At the MACE-MPA-0 (machine-learned potential) level, MnP-type PdSi in Pnma shows a cell volume of 117.7 Å³ and a number of formula units Z of 4.

According to PET-MAD-S 1.6+D3(BJ) (machine-learned potential), NaH2I in P21/m (remark: doubtful) has a cell volume of 183.8 Å³, a number of atoms in the cell of 8 and a volume per atom of 22.97 Å³.

At the r2SCAN+D4+SOC level, Ba4ZnAu intermetallic in P4/mmm, #123 shows a cell volume of 254.2 Å³ and a number of formula units Z of 1.

According to r2SCAN+rVV10, the cobalt nickel aluminum germanide Co2Ni4AlGe5 in I4/mmm, #139 has a cell volume of 290.0 Å³ and a number of atoms in the cell of 24.

According to BEEF-vdW, NbAl intermetallic in P4/mmm, #123 has a cell volume of 33.72 Å³ and a number of atoms in the cell of 2.

At the PET-OMat-S (machine-learned potential) level, the indium arsenide InAs in Pa-3, #205 shows a cell volume (16 atoms) of 431.3 Å³.

According to r²SCAN, ZrTaTiSi6 in P2 has a cell volume (Z = 1) of 134.8 Å³.

According to r²SCAN, GeMg3P6Si2 in C2, #5 has a cell volume of 507.7 Å³ and a number of formula units Z of 2.

At the HSE06 level, Nb2MoPd intermetallic in P4/mmm, #123 shows a cell volume of 65.94 Å³, a number of atoms in the cell of 4 and a volume per atom of 16.49 Å³.

At the PBEsol level, Cs2H4AsPO8 in C2 shows a cell volume of 481.1 Å³ and a number of formula units Z of 2.

At the PET-OMat-S (machine-learned potential) level, wurtzite InSb in P63mc shows a cell volume of 146.1 Å³ and a number of formula units Z of 2.

At the LDA level, rhombohedral graphite (C) in R-3m shows a cell volume (hexagonal axes) of 51.77 Å³ and a number of atoms in the cell of 6.

At the PBE level, β-MgMoO4 in C2/m shows a cell volume of 667.2 Å³ and a number of atoms in the cell of 48.

At the GFN1-xTB (tight binding) level, Mo2SSe7W2 in Cm, #8 shows a cell volume of 457.3 Å³ and a number of formula units Z of 2.

At the r²SCAN level, Ni2Ir in Cmcm shows a cell volume of 143.9 Å³ and a number of atoms in the cell of 12.

According to r²SCAN, the strontium ruthenium oxide Sr3Ru4O12 in I4/mmm, #139 has a cell volume (Z = 2) of 469.7 Å³ and a volume per atom of 12.36 Å³.

According to PBE+D3(BJ), ScSb3SeTe5 in Cm has a cell volume (Z = 2) of 583.4 Å³.

According to r²SCAN, Na3BeAlSi2O8 in P21212 has a cell volume of 357.6 Å³ and a number of formula units Z of 2.

At the r2SCAN+rVV10 level, CdCuInMgSe4 in I-4, #82 shows a cell volume of 410.6 Å³ and a number of atoms in the cell of 16.

According to PBEsol, the potassium lithium manganese oxide KLiMn3O6 in C2, #5 has a cell volume (22 atoms) of 255.8 Å³.

At the r²SCAN level, the cerium nickel nitride Ce2NiN2 in I4/mmm, #139 shows a cell volume (10 atoms) of 151.2 Å³ and a volume per atom of 15.12 Å³.

According to MS2, LaPd2In intermetallic in R-3m, #166 has a cell volume (hexagonal axes) of 262.1 Å³ and a number of formula units Z of 3.

At the r²SCAN level, Ti3GaC in C2/m shows a cell volume of 284.0 Å³ and a number of formula units Z of 4.

According to PBE+D3(BJ), the gold thallium chloride AuTlCl4 in C2/m, #12 has a cell volume (Z = 2) of 319.5 Å³.